DFT results

Crystal; Space group; System; Functional; Remark; Magnetization M [μB per atom]; experimental value
Ti7MnAl24; #99; -; r2SCAN; -; 0.00; -
Mg5TiIn2; #38; -; r2SCAN; -; 0.00; -
Ni2Pd3; #166; -; PBEsol; -; 0.50; -
aluminum(I) fluoride (AlF); #150; -; r2SCAN; -; 0.00; -
Rb5KF5; #12; -; r2SCAN+rVV10; -; 0.08; -
Hf4CoZn3; #123; -; r2SCAN; -; 0.17; -
manganese monoselenide (MnSe); #194; spins parallel; PBEsol; -; 1.91; -
CsTh2Ni6Si6; #139; -; r2SCAN; -; 0.00; -
erbium oxide fluoride (ErOF); #129; -; HLE17; -; 1.00; -
Hf2TaMoC4; #166; -; r2SCAN; -; 0.00; -
Li2MgSiTe4; #82; -; HSE06+D3; -; 0.00; -
FeWO4Cl; #129; -; r2SCAN+U+rVV10; -; 0.00; -
MoIrCo2; #40; -; r2SCAN; -; 0.48; -
L21 Co2TiSn; -; -; PBE+D3; -; 0.50; saturation moment per atom 0.5 μB (low temperature compared to Tc, SQUID magnetometry)
Rh2MnAl; #123; -; r2SCAN; -; 0.00; -
Y5Te; #123; -; r2SCAN; -; 0.00; -
iron monosilicide (FeSi); -; (110)-oriented slab, about 14 Å thick, with Mn for the outermost Fe; PBEsol+SOC; -; 0.20; -
Cs2Ce2YS6; #12; -; r2SCAN+rVV10; -; 0.09; -
CuF3; C2/m; sheet, 1 layer; r2SCAN+D3(BJ); -; 0.50; -
NbMn4Pb; #216; -; rSCAN; -; 2.17; -
MoCrRh4; #38; -; r2SCAN; -; 0.00; -
Y3FeC4; #71; -; r2SCAN; -; 0.00; -
FeRhPd; P4/nmm; (110) surface, 3.8 Å film; HSE12; doubtful; 1.71; -
manganese silicon nitride (MnSiN2); #33; -; r2SCAN; -; 0.00; -
stannite Cu2HgSiTe4; -; -; PBEsol; -; 0.00; -
TlPuF4; #123; -; r2SCAN; -; 0.00; -
KGd2CuMo4O16; #15; -; r2SCAN; -; 0.00; -
LiMn3S4F2; #164; -; r2SCAN+rVV10; -; 1.20; -
YMnSi2; P21/m; -; r2SCAN; -; 0.00; -
(100) FePtNi2 surface; #119; 5.4 Å film; r2SCAN+rVV10; -; 1.33; -
Na4HgP2; R-3m; -; HSE06+D3; -; 0.00; -
Y2MnCuSi4; #38; -; r2SCAN; -; 0.32; -